Computed values

PET-OMat-S+D3(BJ) (machine-learned potential) gives Bi$_{2}$SbAsSe$_{3}$Te$_{3}$ (Pm) a cell volume V of 577.4 Å³, a number of atoms in the cell of 20 and a volume per atom of 28.87 Å³.

r²SCAN gives B2 C2 Sm1 (P4/mbm, No. 127) a cell volume V (10 atoms) of 107.4 Å³.

r²SCAN+rVV10 gives CdIn$_{2}$SiAs$_{4}$ (I$\bar{4}$2m) a cell volume V of 413.6 Å³ and a number of atoms in the cell of 16.

AM05 predicts that ζ′-Au$_{5}$Sn has a cell volume V (hexagonal axes) of 319.9 Å³ and a number of atoms in the cell of 18.

PBEsol predicts that K$_{3}$TaNb$_{2}$O$_{9}$ (P4mm) has a cell volume V (15 atoms) of 191.2 Å³.

EAM (force field) predicts that PdNi$_{2}$ (I4/mmm) has a cell volume V (6 atoms) of 74.28 Å³.

PET-MAD-S 1.6 (machine-learned potential) predicts that ordered Sn$_{0.25}$Si$_{0.25}$Ge$_{0.5}$ (R3m) has a cell volume V (hexagonal axes, 12 atoms) of 300.0 Å³.

optB88-vdW predicts that KLaTi$_{2}$O$_{6}$ (P4/mmm) has a cell volume V of 121.1 Å³ and a number of atoms in the cell of 10.

r²SCAN gives Ba$_{4}$CoS$_{5}$ (P4/nmm) a cell volume V of 583.6 Å³ and a number of atoms in the cell of 20.

r²SCAN gives Ti$_{3}$RuIr$_{2}$ (P4/mmm) a cell volume V of 88.44 Å³, a number of atoms in the cell of 6 and a volume per atom of 14.74 Å³.

MACE-MPA-0 (machine-learned potential) predicts that orthorhombic PtSi (Pnma) has a cell volume V of 121.4 Å³, a number of formula units Z of 4 and a volume per atom of 15.18 Å³.

LDA gives In$_{4}$Al$_{4}$S$_{3}$Se$_{5}$ (Pm) a cell volume V of 401.4 Å³ and a number of formula units Z of 1.

optPBE-vdW gives Ti$_{2}$GaSn (I$\bar{4}$m2) a cell volume V of 143.7 Å³ and a number of atoms in the cell of 8.

PBEsol gives InAlPAs (R3m) a cell volume V (hexagonal axes) of 289.0 Å³ and a number of formula units Z of 3.

r²SCAN+rVV10 gives RuCdIn$_{2}$ (P4$_{2}$/mnm) a cell volume V (16 atoms) of 349.4 Å³.

PBEsol predicts that Ru$_{2}$Fe$_{4}$CoNi$_{5}$ (I4mm) has a cell volume V of 269.1 Å³ and a number of formula units Z of 2.

HSE06+D3 gives CeRhAs (Pnma) a cell volume V (12 atoms) of 241.2 Å³.

LDA predicts that In4AsP3 (Amm2) has a cell volume V of 404.1 Å³ and a number of formula units Z of 2.

HSE06 gives Ca$_{4}$AgAu$_{2}$Bi (R$\bar{3}$m) a cell volume V (hexagonal axes, 24 atoms) of 650.1 Å³.

r²SCAN gives CaGdB8 (Cmmm) a cell volume V (Z = 4) of 414.0 Å³ and a volume per atom of 10.35 Å³.

EAM (force field) gives MgAl (Imma) a cell volume V (Z = 8) of 307.1 Å³.

r²SCAN predicts that KBaPt2As2 (P-6m2) has a cell volume V of 156.5 Å³ and a number of atoms in the cell of 6.

r²SCAN+SOC predicts that alpha-Zr$_{2}$N$_{2}$S has a cell volume V (Z = 1) of 72.98 Å³.

r²SCAN gives MgGaAlS$_{3}$Se (Cc) a cell volume V of 641.7 Å³ and a number of atoms in the cell of 28.

AM05 predicts that KYbSiS$_{4}$ (P2$_{1}$) has a cell volume V (14 atoms) of 344.7 Å³ and a volume per atom of 24.62 Å³.

SevenNet-0 (machine-learned potential) predicts that AcZn$_{2}$VN$_{4}$ (I$\bar{4}$2m) has a cell volume V (Z = 2) of 212.9 Å³.

r²SCAN+rVV10 predicts that Sc$_{5}$InSn$_{3}$Se$_{12}$ (P3m1) has a cell volume V (21 atoms) of 530.2 Å³.

HSE06 predicts that LaSmCu$_{2}$O$_{4}$ (R$\bar{3}$m) has a cell volume V (hexagonal axes, 24 atoms) of 415.4 Å³.

r²SCAN predicts that strontium hafnium selenide (P$\bar{1}$) has a cell volume V of 284.3 Å³, a number of formula units Z of 2 and a volume per atom of 28.43 Å³.

HSE12s predicts that Ta$_{4}$RhSn (I422) has a cell volume V (Z = 2) of 216.6 Å³ and a volume per atom of 18.05 Å³.

MACE-MPA-0 (machine-learned potential) gives Ag$_{3}$AlGa$_{2}$O$_{6}$ (C2/m) a cell volume V (24 atoms) of 292.6 Å³ and a volume per atom of 12.19 Å³.

r²SCAN predicts that LiTi2S4 (Fd-3m) (remark: doubtful) has a cell volume V (Z = 8) of 1044 Å³.